compound, theory, result
AlN (11-20) deposited on AlGa3N4 (010) [wurtzite (11-20)], r2SCAN+rVV10 with HSE06 band edges, valence band offset of AlN with respect to AlGa3N4 -0.64 eV; conduction band offset of AlN with respect to AlGa3N4 1.27 eV
Fm-3m HgF2(111) on P63/mmc MoSe2(0001), r2SCAN+rVV10 with HSE06 band edges, valence band offset of HgF2 with respect to MoSe2 -2.28 eV; conduction band offset of HgF2 with respect to MoSe2 -1.20 eV